Calculated properties

We ran r2SCAN+rVV10 on the W(110)/LiTaO3(11−20) interface (remark: this method failed a lab check: a work of adhesion's change between two substrates) and found that its contact angle is 117 degrees.